When monoclinic W$_2$S (No. 12) is calculated with r²SCAN, the d$_{avg}$ (S site to first-shell neighbours) is 2.499 angstrom.